Simulation summary

formula; space group; functional; result
Ca3WO6; P21/c; DFT-r2SCAN; "unit-cell volume (Z = 2) 259.2 Å³; volume per atom 12.96 Å³"
NaB3O5; C2221; r2SCAN+rVV10; "unit-cell volume 343.1 Å³; number of formula units Z 4"
La4SbTe2Se; P2/m; r2SCAN+rVV10; "unit-cell volume 261.0 Å³; number of atoms in the cell 8"
SrAgP; P63/mmc; DFT-HSE06; "unit-cell volume 140.7 Å³; number of atoms in the cell 6"
CdHgSTe; Pmm2; Hartree-Fock+SOC; "unit-cell volume 258.8 Å³; number of atoms in the cell 8"
PtZn7; Fm-3m; vdW-DF3-opt2; "unit-cell volume (Z = 4) 449.4 Å³; volume per atom 14.04 Å³"
YNiCuSi2; I-4m2; DFT (LDA); "unit-cell volume 144.5 Å³; number of atoms in the cell 10"
chalcopyrite CdGeP2; -; DFT (LDA); unit-cell volume (Z = 4) 344.9 Å³
PtPd2Mg; P4/mmm; WC; "unit-cell volume 60.12 Å³; number of atoms in the cell 4; volume per atom 15.03 Å³"
RbUF6; R-3; SevenNet-0 (machine-learned potential); unit-cell volume (hexagonal axes, 24 atoms) 461.9 Å³
BeHgGe2P4; I-4; PET-OMAD-S (machine-learned potential); "unit-cell volume 312.3 Å³; number of atoms in the cell 16"
C16H11ClO2; P-1; r2SCAN+rVV10; "unit-cell volume (Z = 2) 585.0 Å³; volume per atom 9.750 Å³"
MgZn5STe5; Pm; DFT-r2SCAN; "unit-cell volume 331.4 Å³; number of formula units Z 1; volume per atom 27.61 Å³"
NiIn4C2; P-3; DFT-r2SCAN; "unit-cell volume 1215 Å³; number of atoms in the cell 63"
CaB3C4N; Amm2; DFT-HSE06; unit-cell volume (18 atoms) 208.6 Å³
UCuGa; P63/mmc; DFT-PBEsol; "unit-cell volume 100.3 Å³; number of atoms in the cell 6"